Calculations on rock-salt YN [Fm-3m] with optB88-vdW yield a cell volume V of 117.3 Å³, a number of atoms in the cell of 8 and a volume per atom of 14.66 Å³.
Calculations on Ta2ReRu [Fm-3m] with DFT-PBE yield a volume of the unit cell of 259.0 Å³ and a number of atoms in the cell of 16.
Calculations on W2PdPtNi2 [P4mm] with DFT (r2SCAN) yield a cell volume V (Z = 1) of 82.31 Å³.
Calculations on MgMnTeO6 [P42nm] with hybrid DFT (HSE06) yield a cell volume of 183.6 Å³, a number of atoms in the cell of 18 and a volume per atom of 10.20 Å³.
Calculations on MgO [P63/m] with DFT-PBEsol yield a cell volume V of 172.0 Å³, a number of atoms in the cell of 12 and a volume per atom of 14.34 Å³.
Calculations on Na2BaMgPNO8 [P3] with DFT-PBE yield a unit cell volume (Z = 1) of 171.4 Å³.
With DFT-PBEsol, we obtain for Hg3Zn2Se5 [Imm2] a unit cell volume (20 atoms) of 520.5 Å³ and a volume per atom of 26.02 Å³.
With DFT (r2SCAN), we obtain for CrPt5 [P-62m] a unit cell volume (6 atoms) of 90.99 Å³ and a volume per atom of 15.16 Å³.
Calculations on CsPbBr3 [I4/mcm] with PET-MAD-S 1.6 (machine-learned potential) yield a conventional cell volume (Z = 4) of 812.9 Å³.
With hybrid DFT (HSE06), we obtain for YLuO3 [R3c] a unit-cell volume (hexagonal axes, 30 atoms) of 422.4 Å³ and a volume per atom of 14.08 Å³.
With DFT-PBEsol, we obtain for B82-Zr2Al a cell volume of 119.9 Å³ and a number of formula units Z of 2.
With rev-vdW-DF2, we obtain for Sb4O2S2TeSe [Cm] a unit cell volume of 474.0 Å³ and a number of formula units Z of 2.
Calculations on NaVWO6 [Cm] with DFT-PBEsol yield a unit cell volume (18 atoms) of 232.6 Å³.
Calculations on RbCuCoO2 [Fmmm] with r²SCAN+U yield a unit-cell volume (40 atoms) of 702.8 Å³.
Calculations on BaCaTi2O6 [P4/mmm] with DFT-PBEsol yield a unit cell volume of 120.0 Å³ and a number of atoms in the cell of 10.
Calculations on Mg2Si [Fm-3m] with DFT (r2SCAN) yield a cell volume (Z = 4) of 253.4 Å³.
Calculations on SrCaOBrCl [C2/m] with DFT (r2SCAN) yield a volume of the conventional unit cell (Z = 4) of 489.4 Å³.
With vdW-DF, we obtain for cubic Mg2Ge a volume of the conventional unit cell (Z = 4) of 274.2 Å³.
Calculations on MgZn3S4 [P-43m] with PET-OMAD-S (machine-learned potential) yield a cell volume V (8 atoms) of 160.2 Å³.
Calculations on LaAgInGa [F-43m] with MACE-MPA-0 (machine-learned potential) yield a unit cell volume of 374.6 Å³ and a number of atoms in the cell of 16.
Calculations on NbW2 [I4/mmm] with DFT-PBE yield a unit cell volume (6 atoms) of 100.2 Å³ and a volume per atom of 16.70 Å³.
With DFT (r2SCAN), we obtain for BaMg3Ni [Pm-3m] a unit cell volume (Z = 1) of 129.5 Å³.
With DFT (r2SCAN), we obtain for Sr2Pd3AlSi4 [P-4m2] a cell volume V of 186.6 Å³ and a number of formula units Z of 1.
With DFT-PBEsol, we obtain for LaNi4Co [Cmmm] a cell volume V (12 atoms) of 164.7 Å³ and a volume per atom of 13.72 Å³.
Calculations on BaGaGeH [P3m1] with hybrid DFT (HSE06) yield a cell volume of 85.16 Å³, a number of atoms in the cell of 4 and a volume per atom of 21.29 Å³.
Calculations on K3ScF2Cl4 [I4/mmm] with DFT (r2SCAN) yield a cell volume (20 atoms) of 726.1 Å³.
With DFT (r2SCAN), we obtain for fcc La [Fm-3m] a unit cell volume (4 atoms) of 149.0 Å³.
With DFT (r2SCAN), we obtain for Pb2Sn2HgTe5 [Cm] a unit cell volume of 674.8 Å³, a number of atoms in the cell of 20 and a volume per atom of 33.74 Å³.
Calculations on Mg2CdHgZn2Te6 [C2] with DFT-PBEsol yield a unit cell volume (24 atoms) of 763.9 Å³.
With DFT (r2SCAN), we obtain for Li5Cr2H13 [C2/m] a unit cell volume (40 atoms) of 302.0 Å³ and a volume per atom of 7.550 Å³.
Calculations on CaPdGe [P21/c] with DFT (r2SCAN) yield a unit cell volume of 247.0 Å³, a number of formula units Z of 4 and a volume per atom of 20.58 Å³.
Calculations on CoPd3 [Cmmm] with hybrid DFT (HSE06) yield a volume of the unit cell of 117.1 Å³ and a number of formula units Z of 2.